Simulation summary

Crystal & Space group & Theory & Result \\
\hline
V$_{12}$Al$_{3}$Sn intermetallic & Pmmm & r²SCAN & EFG V$_{zz}$ (Sn) 2.21 ×10²¹ V/m²; asymmetry parameter of the electric field gradient at Sn 0.37 \\
Rb$_{2}$LiPbBr$_{5}$ (rubidium lithium lead bromide) & Cmc2$_{1}$ & r2SCAN+rVV10 & EFG V$_{zz}$ (Li) 0.112 ×10²¹ V/m²; asymmetry parameter of the electric field gradient at Li 0.28; size of the Li NMR quadrupolar coupling C$_{Q}$ 0.108 MHz; highest Li NQR frequency 0.055 MHz; EFG V$_{zz}$ (Pb) -13.0 ×10²¹ V/m²; asymmetry parameter of the electric field gradient at Pb 0.49 \\
BiV3O9 & C2221 & r²SCAN & EFG V$_{zz}$ (Bi) 18.6 ×10²¹ V/m²; asymmetry parameter of the electric field gradient at Bi 0.89; size of the Bi NMR quadrupolar coupling C$_{Q}$ 190 MHz; highest Bi NQR frequency 29.5 MHz \\
Ca$_{4}$ZnIn$_{2}$ intermetallic & R-3m & r²SCAN & EFG V$_{zz}$ (Zn) 0.36 ×10²¹ V/m²; asymmetry parameter of the electric field gradient at Zn 0.00; size of the Zn NMR quadrupolar coupling C$_{Q}$ 1.08 MHz; highest Zn NQR frequency 0.323 MHz; EFG V$_{zz}$ (In) -1.66 ×10²¹ V/m²; asymmetry parameter of the electric field gradient at In 0.00 \\
Ba(O2)3 & C2/c & r²SCAN & EFG V$_{zz}$ (Ba) -10.6 ×10²¹ V/m²; asymmetry parameter of the electric field gradient at Ba 0.49; size of the Ba NMR quadrupolar coupling C$_{Q}$ 60.4 MHz; highest Ba NQR frequency 31.4 MHz \\
SrPb2MgCl8 & P2/m & r2SCAN+rVV10 & EFG V$_{zz}$ (Sr) 4.77 ×10²¹ V/m²; asymmetry parameter of the electric field gradient at Sr 0.49; size of the Sr NMR quadrupolar coupling C$_{Q}$ 35.2 MHz; highest Sr NQR frequency 5.75 MHz; EFG V$_{zz}$ (Pb) 3.20 ×10²¹ V/m²; asymmetry parameter of the electric field gradient at Pb 0.57 \\
AsCHfNb & P-3m1 & r²SCAN & EFG V$_{zz}$ (Hf) 1.67 ×10²¹ V/m²; asymmetry parameter of the electric field gradient at Hf 0.00; size of the Hf NMR quadrupolar coupling C$_{Q}$ 136 MHz; highest Hf NQR frequency 29.2 MHz; EFG V$_{zz}$ (Nb) -0.59 ×10²¹ V/m²; asymmetry parameter of the electric field gradient at Nb 0.00 \\
Hf4NbRu5 & P4/mmm & r²SCAN & EFG V$_{zz}$ (Nb) 0.58 ×10²¹ V/m²; asymmetry parameter of the electric field gradient at Nb 0.00; size of the Nb NMR quadrupolar coupling C$_{Q}$ 4.52 MHz; highest Nb NQR frequency 0.753 MHz \\
ScCo$_{2}$Si$_{4}$ (scandium cobalt silicide) & Pnma & r²SCAN & EFG V$_{zz}$ (Sc) 2.26 ×10²¹ V/m²; asymmetry parameter of the electric field gradient at Sc 0.20; size of the Sc NMR quadrupolar coupling C$_{Q}$ 12.0 MHz; highest Sc NQR frequency 2.56 MHz \\
Ru2Rh6Pt & C2/m & r²SCAN & EFG V$_{zz}$ (Ru) 0.48 ×10²¹ V/m²; asymmetry parameter of the electric field gradient at Ru 0.85; size of the Ru NMR quadrupolar coupling C$_{Q}$ 5.34 MHz; highest Ru NQR frequency 1.45 MHz \\
Sc2Pd3Ga & P-3m1 & r²SCAN & EFG V$_{zz}$ (Ga) -1.12 ×10²¹ V/m²; asymmetry parameter of the electric field gradient at Ga 0.00; size of the Ga NMR quadrupolar coupling C$_{Q}$ 4.63 MHz; highest Ga NQR frequency 2.32 MHz \\
C$_{7}$H$_{5}$ClN$_{4}$ & P-1 & r2SCAN+rVV10 & EFG V$_{zz}$ (Cl) 34.8 ×10²¹ V/m²; asymmetry parameter of the electric field gradient at Cl 0.14; size of the Cl NMR quadrupolar coupling C$_{Q}$ 68.8 MHz; highest Cl NQR frequency 34.5 MHz \\
NbCu intermetallic & Cmcm & r²SCAN & EFG V$_{zz}$ (Nb) 11.4 ×10²¹ V/m²; asymmetry parameter of the electric field gradient at Nb 0.20; size of the Nb NMR quadrupolar coupling C$_{Q}$ 88.4 MHz; highest Nb NQR frequency 14.7 MHz; EFG V$_{zz}$ (Cu) 1.37 ×10²¹ V/m²; asymmetry parameter of the electric field gradient at Cu 0.02 \\
CeCuSe2 & P21/c & r²SCAN & EFG V$_{zz}$ (Cu) 1.64 ×10²¹ V/m²; asymmetry parameter of the electric field gradient at Cu 0.10; size of the Cu NMR quadrupolar coupling C$_{Q}$ 8.74 MHz; highest Cu NQR frequency 4.38 MHz \\
Rb$_{2}$BiF$_{6}$ (rubidium bismuth fluoride) & P2$_{1}$/c & r²SCAN & EFG V$_{zz}$ (Rb) 4.22 ×10²¹ V/m²; asymmetry parameter of the electric field gradient at Rb 0.74; size of the Rb NMR quadrupolar coupling C$_{Q}$ 13.6 MHz; highest Rb NQR frequency 7.42 MHz; EFG V$_{zz}$ (Bi) 4.28 ×10²¹ V/m²; asymmetry parameter of the electric field gradient at Bi 0.64 \\
NiB (nickel boride) & Pnma & r²SCAN & EFG V$_{zz}$ (Ni) 2.60 ×10²¹ V/m²; asymmetry parameter of the electric field gradient at Ni 0.48; size of the Ni NMR quadrupolar coupling C$_{Q}$ 10.2 MHz; highest Ni NQR frequency 5.29 MHz; EFG V$_{zz}$ (B) -0.41 ×10²¹ V/m²; asymmetry parameter of the electric field gradient at B 0.67 \\
Sr$_{2}$LaIn$_{3}$ intermetallic & Cmmm & r²SCAN & EFG V$_{zz}$ (La) -1.47 ×10²¹ V/m²; asymmetry parameter of the electric field gradient at La 0.05; size of the La NMR quadrupolar coupling C$_{Q}$ 7.34 MHz; highest La NQR frequency 1.57 MHz \\
Dy$_{2}$O$_{2}$S & P-3m1 & r²SCAN & EFG V$_{zz}$ (O) -1.58 ×10²¹ V/m²; asymmetry parameter of the electric field gradient at O 0.00; size of the O NMR quadrupolar coupling C$_{Q}$ 0.981 MHz; highest O NQR frequency 0.294 MHz; EFG V$_{zz}$ (S) 1.63 ×10²¹ V/m²; asymmetry parameter of the electric field gradient at S 0.00 \\
CePd₂Zn₃ & P6/mmm, hexagonal & r²SCAN & EFG V$_{zz}$ (Pd) -0.63 ×10²¹ V/m²; asymmetry parameter of the electric field gradient at Pd 0.92; size of the Pd NMR quadrupolar coupling C$_{Q}$ 10.1 MHz; highest Pd NQR frequency 2.71 MHz; EFG V$_{zz}$ (Zn) 5.38 ×10²¹ V/m²; asymmetry parameter of the electric field gradient at Zn 0.82 \\
BaCuF$_{5}$ (barium copper fluoride) & Imma & r²SCAN & EFG V$_{zz}$ (Ba) -6.57 ×10²¹ V/m²; asymmetry parameter of the electric field gradient at Ba 0.89; size of the Ba NMR quadrupolar coupling C$_{Q}$ 37.5 MHz; highest Ba NQR frequency 21.1 MHz; EFG V$_{zz}$ (Cu) 7.66 ×10²¹ V/m²; asymmetry parameter of the electric field gradient at Cu 0.01 \\
CeMgCl6 & C2/m & r2SCAN+rVV10 & EFG V$_{zz}$ (Ce) 8.70 ×10²¹ V/m²; asymmetry parameter of the electric field gradient at Ce 0.78; EFG V$_{zz}$ (Mg) 0.62 ×10²¹ V/m²; asymmetry parameter of the electric field gradient at Mg 0.18; size of the Mg NMR quadrupolar coupling C$_{Q}$ 2.97 MHz; highest Mg NQR frequency 0.886 MHz \\
Sr$_{3}$RhCmO$_{6}$ & R-3c & r²SCAN & EFG V$_{zz}$ (O) 8.22 ×10²¹ V/m²; asymmetry parameter of the electric field gradient at O 0.19; size of the O NMR quadrupolar coupling C$_{Q}$ 5.09 MHz; highest O NQR frequency 1.51 MHz \\
ordered TiGa$_{0.5}$Al$_{1.5}$ & Cmmm & r²SCAN & EFG V$_{zz}$ (Ti) 1.65 ×10²¹ V/m²; asymmetry parameter of the electric field gradient at Ti 0.91; size of the Ti NMR quadrupolar coupling C$_{Q}$ 9.83 MHz; highest Ti NQR frequency 1.92 MHz; EFG V$_{zz}$ (Ga) 7.54 ×10²¹ V/m²; asymmetry parameter of the electric field gradient at Ga 0.45 \\
Mo2Ni3Ge & P63/mmc & r²SCAN & EFG V$_{zz}$ (Mo) -6.68 ×10²¹ V/m²; asymmetry parameter of the electric field gradient at Mo 0.00; size of the Mo NMR quadrupolar coupling C$_{Q}$ 3.55 MHz; highest Mo NQR frequency 1.07 MHz; EFG V$_{zz}$ (Ni) 1.41 ×10²¹ V/m²; asymmetry parameter of the electric field gradient at Ni 0.07 \\